Computed values

* La₄Te₂Se₂HF₃ (Cm): LDA (remark: doubtful: it includes the strain energy of another functional's geometry) energy of mixing from La2TeSeH2 and La2TeSeF2 in the P-6m2 structure 3.366 meV/atom